* monoclinic C₉H₁₁BrN₂O₄ in P2₁: r²SCAN+rVV10 formation energy relative to the convex hull 298 meV atom⁻¹, E_coh per atom 4.66 eV per atom, density ρ 1.77 g/cm³
* triclinic Ni₂RhSe₂ in P-1: r2SCAN meta-GGA hyperbolic window width 0.00 eV, average interband dielectric loss factor ε″ over the 800–2500 nm band 48
* Tl3Sc2PaTe6 in C2/m: r²SCAN+rVV10 Sc magnetic moment 0.16 μB, Pa magnetic moment 1.33 μB
* hexagonal CaP₂Sr in P-62m: r²SCAN+rVV10 stiffness coefficient c11 94.9 GPa, stiffness coefficient c12 35.0 GPa, stiffness coefficient c13 30.2 GPa, stiffness coefficient c33 104 GPa, stiffness coefficient c44 36.6 GPa
* orthorhombic Ag₅PtZn₆ in Immm: r2SCAN meta-GGA unscreened free-carrier plasma energy ħω_p 7.60 eV, minimum unscreened plasma energy over polarizations 6.95 eV, lowest plasmon energy 11.13 eV, LSPR quality factor −ε′/ε″ (λ = 633 nm) 4.4, fraction of incident sunlight absorbed by an opaque specimen 18 %, visible light transmittance of a 10 nm film 56 %
* Cmcm ScSi(010) on F-43m CdTe(110): r²SCAN+rVV10 (remark: this method failed a lab check: work of separation) work of separation W_sep 0.86 J m⁻²
* olivine magnesium manganese silicate: r²SCAN+U and HSE06 ε(0) 8.1
* tetragonal silicon ditelluride (SiTe₂) in I-42d: r²SCAN+rVV10 E_f -0.08 eV per atom
* monoclinic HoK₃O₆Pr₂ in C2/m: r2SCAN meta-GGA electron band mass 0.73 m_0
* tetragonal CuNi₂V in P4/mmm: r2SCAN meta-GGA average Bader volume per V atom 9.8 Å^3, average Bader volume per Ni atom 12.1 Å^3, average Bader volume per Cu atom 11.1 Å^3
* trigonal F₂O₆P₂Zr in P-3m1: r²SCAN+rVV10 (remark: without LO-TO splitting) maximum zone-center phonon frequency (no LO-TO splitting) 1154 cm⁻¹
* monoclinic Ag₂HfS₈Y₂Zr in C2/m: MACE-MPA-0 (machine-learned potential) incompressibility 60 GPa
* orthorhombic AuGa₃Y₂ in Fmmm: r2SCAN meta-GGA DOS at EF 0.44 per eV per atom
* monoclinic Co(H₂SeO₃)₂Cl₂·2H₂O in P2₁/c: r²SCAN+U+rVV10 electron band mass 18.00 m_0
* monoclinic MnO₆SbV in P2₁/c: r²SCAN+U incompressibility 122 GPa
* trigonal AlAsInP in P3m1: PET-MAD-S 1.6+D3(BJ) (machine-learned potential) C44 27.37 GPa, Poisson's ratio νH in the Hill approximation 0.291, HV (empirical estimate) 5.004 GPa, polycrystalline longitudinal elastic wave velocity vl 5.118 km/s, transverse wave speed cT in a polycrystalline solid 2.777 km/s, Debye temperature derived from elastic moduli 320.1 K